DFT results

MnMoSe3Te (Pm)
functional: SOGGA
remark: another spin order may be lower
total magnetic moment: 1.00 μB per formula unit

LiAlTiSe4 (P2/m)
functional: r2SCAN
magnetic moment per formula unit: 0.00 μB

ZrIn₇Hg₁₆Ag₈Se₃₂ (P1, no. 1)
functional: r2SCAN+rVV10
net magnetic moment: 0.00 μB per formula unit

Cd3I5Cl (P31m)
functional: rev-vdW-DF2
total magnetic moment per formula unit: 0.00 μB

Ni₃Pt₂Co₂ (R3m, no. 160)
functional: GAM
remark: another spin order may be lower
total spin moment: 6.40 μB per formula unit

CoRhTe4 (P2/m)
functional: r2SCAN+rVV10
total magnetic moment per formula unit: 0.00 μB

Zn₂Ni₉Fe (P4/mmm, no. 123)
functional: rSCAN
total magnetic moment: 7.72 μB per formula unit

Ag₂TeI₆ (C2, no. 5)
functional: r2SCAN
total magnetic moment per formula unit: 0.00 μB

GaSr₆Ge (Pmm2, no. 25)
functional: r2SCAN
net magnetic moment: 0.00 μB per formula unit

ZrSc₂ (Cmcm, no. 63)
functional: r2SCAN
remark: the magnetic order is undecided
magnetic moment: 0.62 μB/formula unit

Ir₂LuGe₂ (I4/mmm, no. 139)
functional: r2SCAN+rVV10
total magnetization per formula unit: 0.00 μ_B

LuSiO2(BO3) (P21/c)
functional: r2SCAN
total magnetic moment per formula unit: 0.00 μB

Al₂SbAs (P3m1, no. 156)
functional: r2SCAN+rVV10
total spin moment: 0.00 μB/formula unit

In₂₇AgAs₂₇I (R3, no. 146)
functional: HSE06
total spin moment: 0.00 μB per formula unit

PdCaSb (F4̄3m, no. 216)
functional: r2SCAN
magnetic moment: 0.00 μB/formula unit

Zn₄Pt₄La₃Ba₂K₃C₁₂ (P3m1, no. 156)
functional: r2SCAN+rVV10
magnetic moment per formula unit: 0.00 μB

Hf₄PtK₄O₁₂ (P3̄m1, no. 164)
functional: r2SCAN
net moment: 0.00 μB/formula unit

CoBaGeO₄ (Cc, no. 9)
functional: r2SCAN+U
net magnetic moment: 0.00 μB per formula unit

InCdPS (R3m, no. 160)
functional: HSE06+D3
net moment: 0.00 μB/formula unit

LiCoO2 (Pna21)
functional: r2SCAN
total magnetic moment: 0.00 μB per formula unit

AlV₄GeC₂ (P3̄m1, no. 164)
functional: r2SCAN
net moment: 0.00 μB/formula unit

MnIn₂TeO₈ (Cmmm, no. 65)
functional: LDA+U
remark: other calculations of this phase find no net moment
total spin moment: 3.0 μB per formula unit

Fe₂Ba₄S₄I₅ (I4/m, no. 87)
functional: r2SCAN+rVV10
M_tot: 0.00 μB per formula unit

ZrBaO₃ (I4/mcm, no. 140)
functional: r2SCAN
magnetic moment: 0.00 μB per formula unit